As₃Ga₅N₂ (R3m) | SOGGA | volume of the conventional unit cell (hexagonal axes): 530.7 Å³ | number of atoms in the cell: 30
CHfSiSn (P3m1) | MACE-MPA-0 (machine-learned potential) | cell volume (Z = 3): 219.9 Å³ | volume per atom: 18.32 Å³
GaNi₃Te₂ (P6₃/mmc) | r2SCAN+rVV10 | volume of the unit cell (12 atoms): 216.6 Å³
AlAsP₂Sb₂ (P3m1) | PBE | volume of the unit cell: 187.6 Å³ | number of formula units Z: 1
AgMgRu₂Y₄ (R-3m) | r2SCAN | cell volume (hexagonal axes): 525.1 Å³ | number of atoms in the cell: 24
O₃PbSr (R-3c) | HSE06 | volume of the unit cell (hexagonal axes): 438.9 Å³ | number of formula units Z: 6 | volume per atom: 14.63 Å³
GeMnV₆ (P4/mmm) | r2SCAN | cell volume (8 atoms): 104.6 Å³ | volume per atom: 13.08 Å³
GaSe (C2/m) | r2SCAN+rVV10 | volume of the conventional unit cell: 198.7 Å³ | number of atoms in the cell: 8 | volume per atom: 24.84 Å³
BaHf₂O₆Sr (P4/mmm) | PBEsol | cell volume: 141.2 Å³ | number of formula units Z: 1
CrGa₃ (I4/mmm) | PBEsol (remark: not the ground state) | unit cell volume (Z = 4): 228.2 Å³ | volume per atom: 14.26 Å³
AuGa₂Pt (Pmc2₁) | optPBE-vdW | volume of the unit cell (8 atoms): 140.8 Å³
Mo3SnS6Se2 (P3m1) | r2SCAN+D3(BJ) | volume of the unit cell (Z = 1): 235.2 Å³ | volume per atom: 19.60 Å³